With AM05, we obtain for MgZnO2 [R-3m] an energy difference ΔE with respect to the P-6m2 phase of 6.13 meV atom⁻¹.